- CsNa2I3 (P-3m1): rSCAN unit cell volume 244.2 Å³, number of formula units Z 1, volume per atom 40.70 Å³
- NbSn2Se2S4 (C2/m): r2SCAN+D3(BJ) unit cell volume (18 atoms) 421.5 Å³
- HgIn4Sb4S (R3m): PET-OMat-S (machine-learned potential) unit cell volume (hexagonal axes) 1047 Å³, number of formula units Z 3
- Sc2NiAg (P4/mmm): DFT (r2SCAN) unit cell volume (4 atoms) 70.96 Å³
- LiNbO3-type NiPbO3: DFT (r2SCAN) (remark: doubtful: the cells may be in different spin or electronic states, so their differences needn't come from the stated change) unit cell volume (hexagonal axes, Z = 6) 329.0 Å³
- La2Sb (Pnma): DFT (r2SCAN) unit cell volume 388.9 Å³, number of atoms in the cell 12
- Li2CdSiS4 (Pna21): HSEsol unit cell volume 652.8 Å³, number of atoms in the cell 32, volume per atom 20.40 Å³
- Nb2WZn (P4/mmm): r2SCAN+SOC unit cell volume (Z = 1) 65.88 Å³